Simulation summary

Calculations on Be₈Cd₈Si₁₆BiAs₃₁ in P1 with r2SCANh yield a volume of the unit cell (Z = 1) of 1375 Å³. Calculations on SrZn3Ga in I4mm with GGA-PBEsol yield a volume of the unit cell (10 atoms) of 195.7 Å³. Calculations on Rb₂CrI₅ in Cm with r2SCAN+U+rVV10 yield a volume of the unit cell of 695.0 Å³, a number of formula units Z of 2 and a volume per atom of 43.44 Å³. With r²SCAN, we obtain for Li₂BeCl₄ in I-42m a unit cell volume (14 atoms) of 304.2 Å³. Calculations on Zr2Nb2WC5 in R-3m with PET-OMat-S (machine-learned potential) yield a conventional cell volume (hexagonal axes) of 354.8 Å³ and a number of formula units Z of 3. With r²SCAN, we obtain for Ag₂MgSnTe₄ in I-42m a unit cell volume of 538.4 Å³, a number of formula units Z of 2 and a volume per atom of 33.65 Å³. With r²SCAN, we obtain for KNa2HS2 in P63mc a unit-cell volume of 279.2 Å³, a number of formula units Z of 2 and a volume per atom of 23.27 Å³. With SevenNet-0 (machine-learned potential), we obtain for L12 Fe3Ni in Pm-3m a volume of the conventional unit cell of 46.37 Å³, a number of atoms in the cell of 4 and a volume per atom of 11.59 Å³. Calculations on Zr3Te4 in P63/m with r²SCAN yield a unit cell volume of 428.1 Å³ and a number of formula units Z of 2. With PET-OMAD-S (machine-learned potential), we obtain for CaGa2P2 in P63/mmc a conventional cell volume (10 atoms) of 205.4 Å³. Calculations on Ga6P2AsSb3 in P3m1 with PET-MAD-S 1.6 (machine-learned potential) yield a cell volume V of 298.4 Å³ and a number of formula units Z of 1. Calculations on RhAlI₆ in C2 with SevenNet-0+D3(BJ) (machine-learned potential) yield a cell volume (16 atoms) of 526.8 Å³.